GGA-PBEsol run on Hg3S2Se (Imm2) finished: unit cell volume (Z = 2) = 317.6 Å³